Simulation summary

At the r2SCAN level, PbFCl-type lanthanum oxychloride shows a volume of the unit cell of 118.6 Å³ and a number of formula units Z of 2.
At the PET-OMat-S (machine-learned potential) level, pyrite-type CdSe$_{2}$ shows a volume of the conventional unit cell of 309.4 Å³ and a number of atoms in the cell of 12.
According to r2SCAN, rhombohedral Ca$_{3}$In$_{4}$O$_{9}$ (R32, No. 155) has a cell volume (hexagonal axes) of 667.3 Å³ and a number of formula units Z of 3.
At the r2SCAN level, Na2TiGe2O7 (P-1) shows a cell volume (Z = 2) of 297.4 Å³.
According to r²SCAN+rVV10, orthorhombic Mg$_{2}$InSbN$_{4}$ (Pmn2$_{1}$, No. 31) has a volume of the unit cell (Z = 2) of 221.1 Å³.
At the PBE level, cubic HfRuSi (F$\bar{4}$3m, No. 216) shows a unit-cell volume of 221.0 Å³ and a number of formula units Z of 4.
At the PBEsol level, orthorhombic Co$_{7}$Ni (Pmm2, No. 25) shows a volume of the unit cell of 82.58 Å³ and a number of formula units Z of 1.
According to PBEsol, tetragonal LiBSnO$_{4}$ (I$\bar{4}$, No. 82) has a volume of the unit cell of 155.9 Å³ and a number of atoms in the cell of 14.
According to MACE-MPA-0+D3(BJ) (machine-learned potential), monoclinic Ga$_{5}$P$_{4}$As (Cm, No. 8) has a cell volume of 414.6 Å³ and a number of formula units Z of 2.
According to HSE06, tetragonal ordered CuIn$_{0.5}$Ga$_{0.5}$Te$_{2}$ (I$\bar{4}$, No. 82) has a volume of the unit cell (16 atoms) of 465.8 Å³.
According to r2SCAN, sulvanite Cu$_{3}$VS$_{4}$ has a unit cell volume (Z = 1) of 155.4 Å³ and a volume per atom of 19.43 Å³.
At the PET-OMAD-S (machine-learned potential) level, breithauptite (NiSb) (P63/mmc) shows a unit cell volume (Z = 2) of 67.47 Å³.